DFT results

With PBEsol, we obtain for the (101) surface plane of FeO (ferrous oxide) in P4₂/mmc (d_slab = 7.3 Å) (remark: not the ground state) a work function Φ of 4.77 eV. Experiment gives FeO (NaCl type, Fm-3m) a work function of 3.85 eV.
With PBEsol, we obtain for a sheet of HfZrTiSe6 a work function Φ of 5.29 eV.
With PBEsol, we obtain for the (100) surface of TiNiSi2 in Pmn21 (7.6 Å film) a work function Φ of 4.35 eV.
Calculations on the (100) surface plane of Ag₂PdSn intermetallic in Pmmn (d_slab = 4.6 Å) with LDA yield a work function Φ of 4.67 eV.
With PBE, we obtain for the (10-12) surface of SrAgAs in P63/mmc a work function Φ of 3.37 eV.
With PBEsol, we obtain for a neutral Bi vacancy (site 1 of 2) in a sheet of Bi2InSbTe6 (20-atom cell) a work function Φ of 5.25 eV.
With r2SCAN, we obtain for D8m pentatungsten trisilicide(112) a work function Φ of 4.40 eV.
With r2SCAN, we obtain for TiGeSb(001) in P4/nmm a work function Φ of 4.72 eV.
With r2SCAN, we obtain for the (0001) surface plane of Cs₂Pd₂Pt intermetallic in P3̄m1 a work function Φ of 1.84 eV.
Calculations on rock-salt scandium bismuthide(001) in Fm3̄m (d_slab = 14.9 Å) with PBE yield a work function Φ of 4.10 eV.
Calculations on the (111) surface plane of cerium osmium boride CeOs₂B₂ in Fddd with r2SCAN+rVV10 yield a work function Φ of 3.18 eV.
Calculations on the (010) surface plane of AcPt intermetallic in Cmcm with PBE yield a work function Φ of 2.38 eV.